* Lu$_{27}$In$_{7}$ZrN$_{35}$ [No. 146]: r²SCAN cell volume (hexagonal axes, 210 atoms) 2759 Å³
* PdNiGe$_{2}$Si$_{2}$ [No. 166]: GGA-PBEsol cell volume V (hexagonal axes) 279.5 Å³, number of formula units Z 3, volume per atom 15.53 Å³
* Nb$_{3}$Mo$_{3}$Al$_{2}$ [No. 155]: r2SCAN+rVV10 cell volume V (hexagonal axes) 386.9 Å³, number of atoms in the cell 24
* Gd$_{4}$CuCoO$_{8}$ [No. 65]: PBE+U unit cell volume 354.8 Å³, number of formula units Z 2
* GeSi15C16 [P-42m]: HSE unit cell volume (32 atoms) 331.8 Å³
* PbHfO4 [Pc]: r2SCAN+rVV10 conventional cell volume 147.7 Å³, number of atoms in the cell 12
* GaAlAs$_{2}$ [No. 216]: MACE-MPA-0 (machine-learned potential) unit cell volume 1505 Å³, number of formula units Z 16
* Ba$_{2}$NiZr$_{3}$F$_{20}$ [No. 1]: r²SCAN unit cell volume 399.6 Å³, number of formula units Z 1, volume per atom 15.37 Å³
* Sn3Si [I-42d]: rMS-RPBEl unit cell volume 391.6 Å³, number of formula units Z 4
* Rh$_{4}$InAl$_{3}$ [No. 123]: PET-OMAD-S (machine-learned potential) volume of the unit cell 111.5 Å³, number of atoms in the cell 8, volume per atom 13.93 Å³
* Tl$_{2}$CuI$_{2}$F$_{2}$ [No. 2]: r2SCAN+U+rVV10 cell volume 179.8 Å³, number of atoms in the cell 7
* SiGe [No. 156]: rVV10 volume of the unit cell 133.8 Å³, number of formula units Z 3
* BiAlS$_{2}$ [No. 15]: r²SCAN unit cell volume (16 atoms) 352.5 Å³
* InGaMgO$_{4}$ [No. 160]: PBEsol+D3 volume of the unit cell (hexagonal axes, 21 atoms) 246.9 Å³
* CaCuSnS$_{2}$ [No. 11]: r²SCAN cell volume 1728 Å³, number of formula units Z 16
* In4Bi [P-3m1]: HSE unit cell volume 140.2 Å³, number of atoms in the cell 5, volume per atom 28.04 Å³
* TlAg(SeO$_{4}$)$_{2}$ [No. 12]: HSE unit cell volume 382.3 Å³, number of formula units Z 2
* SnGeSe$_{4}$ [No. 82]: r²SCAN unit cell volume (12 atoms) 363.7 Å³, volume per atom 30.31 Å³
* In$_{2}$TeSe [No. 10]: r2SCAN+D3(BJ) volume of the unit cell (8 atoms) 264.2 Å³
* Ti$_{4}$Fe [No. 87]: GGA-PBEsol unit-cell volume 147.6 Å³, number of atoms in the cell 10, volume per atom 14.76 Å³
* CdZn$_{5}$Se$_{6}$ [No. 156]: PET-OMAD-S (machine-learned potential) volume of the conventional unit cell 279.4 Å³, number of formula units Z 1, volume per atom 23.28 Å³
* PtPd5GeSi2 [Amm2]: SOGGA11 cell volume V 271.8 Å³, number of atoms in the cell 18
* Ti$_{4}$HfRuC$_{2}$N$_{4}$ [No. 5]: PBE+D3(BJ)-ATM unit cell volume (24 atoms) 240.4 Å³, volume per atom 10.01 Å³
* Mg4ZnO5 [I4/m]: PBE+D3(BJ) volume of the unit cell 193.9 Å³, number of formula units Z 2, volume per atom 9.695 Å³